Simulation summary

- WMoRuRh in Pmmm: r²SCAN mean Bader charge on tungsten atoms 0.65 e, mean Bader charge on molybdenum atoms 0.65 e, mean Bader charge on ruthenium atoms -0.53 e, mean Bader charge on rhodium atoms -0.77 e
- ZrW2O8 in C2/m: r2SCAN+rVV10 rms displacement of Zr along the a axis at 298 K 0.091 Å, root-mean-square displacement of zirconium atoms along b at 298 K 0.074 Å, rms thermal displacement of Zr atoms parallel to c at 298 K 0.107 Å, rms displacement of W along the a axis at 298 K 0.094 Å, root-mean-square displacement of tungsten atoms along b at 298 K 0.074 Å, rms thermal displacement of W atoms parallel to c at 298 K 0.091 Å
- potassium lead copper hexanitrite (K2PbCu(NO2)6) in Fmmm, #69: r2SCAN+U magnetization M 0.00 μB/atom
- hafnium(IV) sulfide (HfS2) in Pca2_1, #29: GGA-PBEsol lowest zone-center optical phonon frequency (negative if imaginary) 68.07 cm^-1
- Bi2 Ca1 Sb1 in P4/mmm, #123: r2SCAN+rVV10 Bi 6s electron count per atom (filled states) 1.9, barycentre of the filled part of the Bi 6s band referenced to the Fermi energy -10.97 eV, Bi 6p electron count per atom (filled states) 3.4, barycentre of the filled part of the Bi 6p band referenced to the Fermi energy -2.83 eV, Sb 5s electron count per atom (filled states) 1.9, barycentre of the filled part of the Sb 5s band referenced to the Fermi energy -9.00 eV
- Hg1 Se4 Si1 Tl2 in I-42m, #121: r2SCAN+rVV10 and r2SCAN highest thickness-shear piezoelectric coupling K² 9.8 %, largest effective e31 of a substrate-clamped film 0.74 C/m², maximum energy harvesting figure of merit 2.4 GPa
- B1 F1 K1 O4 P1 in Cc, #9, (010) surface: r²SCAN surface energy σ 0.84 J/m²
- Cs2 Ni3 S4 in P6_3/mmc, #194, cesium vacancy (V_Cs), at the chemical potential limit most favorable to the defect: r2SCAN+rVV10 with HSE06 band edges defect formation energy with EF halfway between the VBM and CBM 0.45 eV
- Ni2 Pt8 Ti1 in C2/m, #12: r²SCAN magnetic moment on the titanium atom -0.13 μ_B, magnetic moment on the nickel atom 0.92 μ_B
- Cu1 Fe1 La2 O6 in C2/m, #12: HSE optical dielectric constant 8.19, RI 2.86, refractive index anisotropy (Δn) 0.098, below-gap reflectance 0.232, electronic polarizability 19.9 Å³ per formula unit
- Ba1 Dy1 Fe4 O7 in P2_1, #4: r2SCAN+U bulk modulus 118 GPa
- B2 Ga1 Nb5 in I4/mcm, #140: r²SCAN interband ε2 at 3 eV 18, interband ε2 at 5 eV 12